rhombohedral Ti-Ni-Zn compound Ti₂Ni₂Zn₃ (space group R-3m) | r²SCAN (remark: metallic, and in good metals electrons carry most of the heat) | K/μ 2.94 | longitudinal wave velocity 5.21 km s⁻¹ | transverse acoustic velocity 2.52 km s⁻¹ | mean sound speed 2.83 km s⁻¹ | Debye temperature 352 K | amorphous limit of the lattice thermal conductivity 0.99 W/m·K
trigonal Sn₂Sc₄CN (space group P-3m1) | r²SCAN | per-atom electron population of the occupied Sc(3d) states 1.7 | scandium 3d band centre (filled states only, Fermi level at zero) -2.43 eV | per-atom electron population of the occupied Sn(5s) states 1.5 | tin 5s band centre (filled states only, Fermi level at zero) -7.27 eV | per-atom electron population of the occupied Sn(5p) states 2.9 | tin 5p band centre (filled states only, Fermi level at zero) -2.64 eV
monoclinic Nb₃TaNi₄Sb₄O₂₄ (space group P2) | r2SCAN+U | mass density 6.38 g/cc | E_hull (compound itself excluded from the hull) 24 meV atom⁻¹
orthorhombic zirconium tin sulfide (Zr₃SnS) (space group Pnma) | r²SCAN | principal EFG component Vzz at the Sn site -5.16 ×10²¹ V/m² | (Vxx − Vyy)/Vzz at the Sn site 0.01 | principal EFG component Vzz at the S site 1.58 ×10²¹ V/m² | (Vxx − Vyy)/Vzz at the S site 0.66 | unsigned quadrupole coupling constant (QCC) of S 2.66 MHz | highest S NQR frequency 1.42 MHz
amorphous As–Sb–Se–S (20 at.% As, 22 at.% Sb, 26 at.% Se and 32 at.% S) | r2SCAN+rVV10 (remark: a learned potential made the glass) | optical dielectric constant 9.01 | static dielectric constant κ 23.0
hexagonal Ca-Rh-Sn compound CaRh₃Sn₂ (space group P6/mmm) | r²SCAN | plasma frequency 4.83 eV | root mean square (RMS) electron velocity on the Fermi surface 6.21 ×10⁵ m/s | resistivity–mean free path product (ρλ) 14.5 ×10⁻¹⁶ Ω m² | lowest free-carrier plasma energy 2.73 eV | max. plasma freq. 7.42 eV | ρλ product along the best axis 6.86 ×10⁻¹⁶ Ω m²
orthorhombic Fe-Ir-Cu compound Fe₂IrCu (space group Cmmm) | r²SCAN | principal EFG component Vzz at the Fe site -5.61 ×10²¹ V/m² | (Vxx − Vyy)/Vzz at the Fe site 0.34 | principal EFG component Vzz at the Cu site -4.12 ×10²¹ V/m² | (Vxx − Vyy)/Vzz at the Cu site 0.20 | unsigned quadrupole coupling constant (QCC) of Cu 21.9 MHz | highest Cu NQR frequency 11.0 MHz
orthorhombic InVO₄(001) covered by bcc Mo(110) | r2SCAN+rVV10 | shortest distance across the interface 2.12 Å | dipole potential step across the interface 0.74 eV
monoclinic Ag₂TlICl₂ (space group P2₁/m) | r2SCAN+rVV10 | unsigned quadrupole coupling constant (QCC) of I 493 MHz | highest I NQR frequency 146 MHz
tetragonal V-Pt-Zn compound VPt₄Zn₃ (space group P4/mmm) | r²SCAN | principal EFG component Vzz at the V site 3.25 ×10²¹ V/m² | unsigned quadrupole coupling constant (QCC) of V 4.09 MHz | highest V NQR frequency 0.874 MHz
orthorhombic Sr-Ca-Au-In compound SrCaAu₂In₄ (space group Amm2) | r²SCAN | V/N 24.6 Å^3/atom
tetragonal Sc-Zr-Au compound Sc₂ZrAu₂ (space group P4/mbm) | r²SCAN | second-order elastic constant C11 149 GPa | second-order elastic constant C12 113 GPa | second-order elastic constant C13 86.9 GPa | second-order elastic constant C33 136 GPa | second-order elastic constant C44 47.5 GPa | second-order elastic constant C66 43.4 GPa
tetragonal tantalum titanium silicide (TaTiSi) (space group I4/mmm), on the lattice of ZrTiSi | PBEsol | theoretical energy band gap 0.00 eV
rhombohedral lutetium niobium chloride (LuNb₆Cl₁₈) (space group R-3), (10-14) surface plane, outermost layer Cl, subsurface Cl, Cl, Cl, Nb and Cl, from the bulk band edges | HSE06 | conduction band minimum below the vacuum level 5.39 eV
monoclinic scandium selenide (Sc₆Se₅) (space group C2/m) | r²SCAN | formation enthalpy -1.61 eV/atom
rhombohedral AgCSO₃F₃ (space group R-3) | r2SCAN+rVV10 | principal EFG component Vzz at the F site 27.7 ×10²¹ V/m² | (Vxx − Vyy)/Vzz at the F site 0.02
monoclinic Pd-Pt-Cu compound Pd₂Pt₃Cu₂ (space group C2/m) | r²SCAN | NN Cu–Cu separation 2.36 Å | Pt–Cu nearest-neighbor distance 2.56 Å | Pd–Cu nearest-neighbor distance 2.70 Å
BaAg2SiTe3S (space group Cm) | r2SCAN+rVV10 | theoretical min. direct gap 0.82 eV | theoretical E_gap with SO coupling 0.82 eV
tetragonal La-Ag-Zn-Al compound La₂Ag₄Zn₃Al (space group P-4m2) | r²SCAN | formation enthalpy -0.28 eV/atom
BaMgBiF (space group P4/nmm) | r²SCAN (remark: doubtful) | directionally averaged hole effective mass (harmonic mean) 0.393 m_e
Ti3Pt2CuInSn2 (space group Imm2), (110) surface | r²SCAN (remark: may be polar) | surface energy σ 1.87 J/m^2
V2Fe4Al3 (space group P-3m1) | r²SCAN | shear modulus 93.7 GPa | E 231 GPa | ν 0.23 | mass density 6.06 g/cc | modulus of hydrostatic compression 144 GPa | elastic anisotropy index Aᵁ 1.0
monoclinic GaIn₃TeS₃ (space group Pm), +0.5% biaxial strain in the (001) plane | r²SCAN | E_strain 0.132 meV atom⁻¹ | mean in-plane stress σ∥ (positive = tensile) 0.232 GPa
tetragonal Si₂BP (space group I-42d), at 600 K | r²SCAN | median mean free path (MFP) of heat-conducting phonons 180 nm | median group velocity vg of the heat carriers 5.2 km s⁻¹ | median heat-carrier lifetime 32 ps